Sc2TiPtN (space group P4/mmm, No. 123) | r2SCAN meta-GGA | real part of the dielectric function at 633 nm: 6.6 | optical dielectric constant (imaginary part, 633 nm): 14
Ba2AuAs (space group R-3m, No. 166) | r2SCAN+rVV10 | magnetic moment per atom: 0.00 μB/atom